Simulation summary

When CaRuGe3 [I4mm, No. 107] is calculated with r²SCAN, the conventional cell volume (Z = 2) is 194.2 Å³ and the volume per atom is 19.42 Å³.
We ran r2SCAN+D4 on (PCl4)(SO3Cl) [R3] and found that its conventional cell volume (hexagonal axes) is 719.1 Å³ and its number of atoms in the cell is 30.
When LaPt2Ni [P4/mmm, No. 123] is calculated with PET-OMat-S (machine-learned potential), the conventional cell volume is 71.96 Å³, the number of formula units Z is 1 and the volume per atom is 17.99 Å³.
When MgLaCuP2 [P3m1, No. 156] is calculated with r²SCAN, the conventional cell volume (5 atoms) is 103.1 Å³.